Calculated properties

According to r²SCAN with HSE06 band edges, Cl_Se in ullmannite-type BiIrSe (remark: further charges may be stable) has a (+1/0) charge transition level above the VBM of 1.17 eV and a (+1/0) charge transition level below the CBM of 0.01 eV.
At the r²SCAN with HSE06 band edges level, O_i in Ca2 O3 Sr1 (space group P-3m1, No. 164) (at the chemical potential limit most favorable to the defect) shows an E_form (E_F at midgap) of 2.15 eV.
At the DFT-r2SCAN level, Al3 Au2 Ca1 (space group C2/m, No. 12) shows a N(E_F) with SOC of 0.34 per eV per atom.
At the r²SCAN with HSE06's shift level, amorphous In21.7Hf9.5Al6.9O61.9 (remark: a learned potential made the glass) shows a refractive index (633 nm) of 2.002.